{"formula": "Pd₄Mn₅PtNi₄", "sg": "Amm2, #38", "xc": "PBEsol", "remark": "not the ground state", "unit cell volume [Å³]": 368.5, "number of formula units Z": 2}
{"formula": "calcium metagermanate wollastonite", "xc": "PBEsol", "unit cell volume [Å³]": 433.3, "number of formula units Z": 6}
{"formula": "tetragonal Mo5Si3", "sg": "I4/mcm", "xc": "MACE-MPA-0 (machine-learned potential)", "unit cell volume (Z = 4) [Å³]": 456.4, "volume per atom [Å³]": 14.26}
{"formula": "CdZnNCl", "sg": "P3m1", "xc": "PBE+D3(BJ)", "unit cell volume [Å³]": 79.76, "number of atoms in the cell": 4, "volume per atom [Å³]": 19.94}
{"formula": "Cd₃Zn₂Se₃STe", "sg": "Cm, #8", "xc": "PBEsol", "unit cell volume [Å³]": 518.7, "number of atoms in the cell": 20, "volume per atom [Å³]": 25.94}
{"formula": "In₂Ge₃Sb₂", "sg": "P3, #143", "xc": "r²SCAN+rVV10", "unit cell volume [Å³]": 1631, "number of atoms in the cell": 56, "volume per atom [Å³]": 29.13}
{"formula": "LiAgFeF₆", "sg": "C2, #5", "xc": "r²SCAN+U", "unit cell volume (Z = 2) [Å³]": 232.9}
{"formula": "BaCdAlF₇", "sg": "P2/c, #13", "xc": "r²SCAN+rVV10", "unit cell volume [Å³]": 522.8, "number of formula units Z": 4}